DFT results

CoV₃N₄ [No. 194] by r²SCAN → cell volume V 136.0 Å³, number of formula units Z 2